Calculations on Ti₄WCo₃ (No. 123) with r2SCAN yield an interband imaginary permittivity ε″ at 0.5 eV of 58, an interband imaginary permittivity ε″ at 0.75 eV of 41, an interband imaginary permittivity ε″ at 1 eV of 29, an interband imaginary permittivity ε″ at 1.25 eV of 26, an interband imaginary permittivity ε″ at 1.5 eV of 24 and an interband imaginary permittivity ε″ at 2 eV of 21.